DFT results

r2SCAN+rVV10 run on C17H18O2 (P21) finished: shear modulus = 3.4 GPa, Young's modulus = 9.4 GPa, Poisson ratio = 0.37, density = 1.28 g/cm³, hydrostatic bulk modulus = 12.0 GPa, universal anisotropy index = 8.2
r2SCAN+U+rVV10 run on triclinic LiWCl6 (P1) finished: shear modulus = 9.2 GPa, Young's modulus = 22.9 GPa, Poisson ratio = 0.24, density = 3.58 g/cm³, hydrostatic bulk modulus = 14.5 GPa, universal anisotropy index = 0.65
r2SCAN+D4 run on leiteite zinc metaarsenite finished: shear modulus = 21 GPa, Young's modulus = 53 GPa
r2SCAN run on Zn2GaO2N (Cmc21) finished: shear modulus = 60 GPa, Young's modulus = 161 GPa
r2SCAN run on tetragonal V4Ru5Zn (P4/mmm) finished: shear modulus = 110 GPa, Young's modulus = 286 GPa, Poisson ratio = 0.30, density = 9.61 g/cm³, hydrostatic bulk modulus = 244 GPa, universal anisotropy index = 0.03
r2SCAN+rVV10 run on orthorhombic Ba2Pd2Bi (Immm) finished: shear modulus = 19.5 GPa, Young's modulus = 52.1 GPa, Poisson ratio = 0.34, density = 8.20 g/cm³, hydrostatic bulk modulus = 52.3 GPa, universal anisotropy index = 0.48
r2SCAN run on tetragonal CaSb2O4 (P42/mbc) finished: shear modulus = 14.6 GPa, Young's modulus = 39.0 GPa, Poisson ratio = 0.34, density = 4.40 g/cm³, hydrostatic bulk modulus = 39.8 GPa, universal anisotropy index = 18
r2SCAN run on CuMn4InSe8 (F-43m) finished: shear modulus = 19.7 GPa, Young's modulus = 53.8 GPa, Poisson ratio = 0.37, density = 5.50 g/cm³, hydrostatic bulk modulus = 67.0 GPa, universal anisotropy index = 2.0
r2SCAN run on hexagonal ScPt2In (P63/mmc) finished: shear modulus = 28.8 GPa, Young's modulus = 81.2 GPa, Poisson ratio = 0.41, density = 12.3 g/cm³, hydrostatic bulk modulus = 149 GPa, universal anisotropy index = 2.8
r2SCAN run on La2Rh9B6 (P6/mmm) finished: shear modulus = 101 GPa, Young's modulus = 262 GPa, Poisson ratio = 0.29, density = 8.94 g/cm³, hydrostatic bulk modulus = 210 GPa, universal anisotropy index = 0.14
r2SCAN+rVV10 run on hexagonal LiTcO4·3H2O (P63mc) finished: shear modulus = 17.5 GPa, Young's modulus = 43.6 GPa, Poisson ratio = 0.25, density = 2.66 g/cm³, hydrostatic bulk modulus = 25.9 GPa, universal anisotropy index = 0.67
r2SCAN run on Cu3InO6 (Cmmm) finished: shear modulus = 76 GPa, Young's modulus = 201 GPa
PBEsol run on rhombohedral Pt3Ga2 (R-3c) finished: shear modulus = 38 GPa, Young's modulus = 108 GPa
r2SCAN+rVV10 run on orthorhombic K2NaInSb2 (Cmce) finished: shear modulus = 13.4 GPa, Young's modulus = 33.6 GPa, Poisson ratio = 0.26, density = 3.82 g/cm³, hydrostatic bulk modulus = 22.8 GPa, universal anisotropy index = 0.45 [expt.: K2NaInSb2 (phase not stated): density = 3.784 g/cm³ (calculated from X-ray cell)]
r2SCAN+rVV10 run on C3H9N9O2 (P21) finished: shear modulus = 7.0 GPa, Young's modulus = 18.9 GPa, Poisson ratio = 0.35, density = 1.71 g/cm³, hydrostatic bulk modulus = 17.6 GPa, universal anisotropy index = 6.5
r2SCAN+rVV10 run on rhombohedral Pt2S3 (platinum sesquisulfide) (R-3m) finished: shear modulus = 39.3 GPa, Young's modulus = 96.6 GPa, Poisson ratio = 0.23, density = 8.99 g/cm³, hydrostatic bulk modulus = 40.2 GPa, universal anisotropy index = 3.4
r2SCAN run on monoclinic PbYTaO6 (P21/c) finished: shear modulus = 60 GPa, Young's modulus = 157 GPa
r2SCAN run on orthorhombic CuCo3Sn2S8 (Imm2) finished: shear modulus = 49.5 GPa, Young's modulus = 125 GPa, Poisson ratio = 0.27, density = 4.89 g/cm³, hydrostatic bulk modulus = 89.2 GPa, universal anisotropy index = 0.24
r2SCAN run on monoclinic BaNb2O6 (barium metaniobate) (Cm) finished: shear modulus = 49 GPa, Young's modulus = 130 GPa
r2SCAN run on Ir3S8 (R-3) finished: shear modulus = 89 GPa, Young's modulus = 216 GPa
r2SCAN+rVV10 run on elpasolite Cs2NaYF6 (Fm-3m) finished: shear modulus = 23 GPa, Young's modulus = 59 GPa
r2SCAN+U run on NaFeGa4O8 (P2/m) finished: shear modulus = 73 GPa, Young's modulus = 193 GPa
r2SCAN+U+rVV10 run on Mn3WO6 (R-3) finished: shear modulus = 49 GPa, Young's modulus = 131 GPa
r2SCAN run on tetragonal RhPb2 (I4/mcm) finished: shear modulus = 33.5 GPa, Young's modulus = 89.7 GPa, Poisson ratio = 0.34, density = 12.9 g/cm³, hydrostatic bulk modulus = 92.0 GPa, universal anisotropy index = 0.51